Computed values

[DFT (PBEsol)] tetragonal MnNi2CuN (P4/mmm) (remark: not the ground state): lowest optical phonon frequency at Γ (imaginary shown as negative) = 123.5 cm⁻¹
[HSE06 hybrid DFT] BaSr(SO4)2 (P-3m1): computed minimum direct band gap = 6.78 eV, computed band-gap energy (incl. SOC) = 6.78 eV
[r2SCAN meta-GGA] orthorhombic MgAuIn2 (Cmcm): In NQCC (absolute value) = 44.3 MHz, highest In NQR frequency = 7.38 MHz
[r2SCAN+rVV10] platinum(001) in contact with Ti-terminated calcium titanate (010) (remark: this method failed a lab check: a work of adhesion's change between two substrates): ideal work of separation (W_sep) = 1.42 J/m², Wad (capped at 2γ_metal) = 1.42 J/m², wetting angle = 116 degrees
[HSE06+SOC] AlP1−xSbx (x = 0.125)/gallium arsenide on GaAs(001): electron barrier from the first layer into the second layer = 0.239 eV, hole barrier from the first layer into the second layer = -0.538 eV, computed Eg(first layer) = 1.603 eV, computed Eg(second layer) = 1.304 eV
[r2SCAN+U] Ba3NiTa2O9 (P-3m1), (0001) surface, ending in half a plane of Ni over Ba: local magnetic moment of the topmost Ni atoms = 1.51 Bohr magnetons
[r2SCAN with HSE06 band edges] rhombohedral Al3O3N (R-3m), native nitrogen interstitial (N(i)) (remark: further charges may be stable): ZPL energy for hole capture by the -1 charge state = 3.34 eV, lattice reorganization energy λ (h⁺ capture, initial q = -1) = 1.62 eV, emission maximum assuming radiative hole capture by a center of charge -1 = 1.72 eV, emission linewidth at 300 K for hole capture by the -1 charge state = 0.87 eV
[r2SCAN meta-GGA] monoclinic NaBrO4·H2O (C2/c): Eg (r2SCAN, no SOC) = 4.25 eV
[r2SCAN meta-GGA] rhombohedral AgBeGaO3 (R3m): volume per atom = 10.2 Å^3/atom
[r2SCAN meta-GGA] orthorhombic Lu3BC3 (Cmcm): energy below which phonons contribute half of the electrical resistivity at 77 K = 14 meV
[HSE06+SOC] rhombohedral LiAsF6 (R-3), holes (remark: The holes are so heavy that they may hop rather than move in bands, which the calculation assumes): highest power factor normalised by the relaxation time at 300 K = 9.8 ×10¹⁰ W/(m K² s), highest power factor normalised by the relaxation time at 600 K = 7.8 ×10¹⁰ W/(m K² s), highest power factor normalised by the relaxation time at 900 K = 6.9 ×10¹⁰ W/(m K² s)
[r2SCAN meta-GGA] tetragonal Sc5NiCu4 (P4/mmm): scandium 3d occupation number per atom = 2.0, band center ε_3d − EF of occupied Sc states = -1.95 eV, nickel 3d occupation number per atom = 8.9, band center ε_3d − EF of occupied Ni states = -2.06 eV, copper 3d occupation number per atom = 9.7, band center ε_3d − EF of occupied Cu states = -3.37 eV
[r2SCAN meta-GGA] tetragonal K2ZnP2O7 (P42/mnm): root-mean-square displacement of oxygen along the c axis at 298 K = 0.105 angstrom, square root of the mean-square displacement (MSD) of O along an axis normal to c at 298 K = 0.115 angstrom
[r2SCANh] sulvanite-type Cu3NbTe4: computed band gap Eg = 1.64 eV
[r2SCAN meta-GGA] hexagonal Si2CGe (P63mc): lowest optical phonon frequency at Γ (imaginary shown as negative) = 73.05 cm⁻¹
[r2SCAN+rVV10] monoclinic CsTlHgBr4 (P21/m): b-axis hole effective mass = 1.3 m₀, hole mass 10° off the bc-plane normal = 3.0 m₀, hole effective mass at 10° from the c axis = 4.0 m₀
[HSE06 hybrid DFT] Fr3YLu2S6 (C2/m), at 1 GPa: longest Y–X distance (X = first-shell neighbor) = 2.760 angstrom, relative change in volume ΔV/V0 = -2.137 %
[r2SCAN meta-GGA] Mn3RuPt12 (P4/mmm): magnetic moment at the Ru site = 2.15 Bohr magnetons
[r2SCAN meta-GGA] GaTaO4 (Cmmm): electronic part of the relative permittivity (εel) = 4.68, ionic part of the relative permittivity = 38.8, refractive index n = 2.16, linear birefringence = 0.295, reflectance in the transparent region below the gap = 0.135, optical polarizability = 8.58 Å³ per formula unit
[PET-OMat-S (machine-learned potential)] cubic SrMg4Sc (F-43m), [110] axis strained by +2.4%, remaining dimensions unchanged: lowest optical phonon frequency at Γ (imaginary shown as negative) = 102.5 cm⁻¹
[MACE-MPA-0 (machine-learned potential)] orthorhombic HfTi2P4 (Immm): volume per atom = 15.4 Å^3/atom
[r2SCAN+rVV10] Tl2BaThI8 (P2/m): heat of formation = -1.27 eV/atom
[r2SCAN meta-GGA] cubic Y4N3 (Pm-3m): ε2 at 3 eV excluding the intraband (Drude) term = 5.3, ε2 at 5 eV excluding the intraband (Drude) term = 4.9
[r2SCAN+rVV10] rhombohedral NiCo3Te8 (R-3m) (remark: metallic, and in good metals electrons carry most of the heat): bulk/shear modulus ratio = 3.13, vl = 2.95 km/s, shear wave velocity = 1.40 km/s, average sound velocity = 1.57 km/s, ΘD = 163 K, κ_min = 0.39 W/(m K)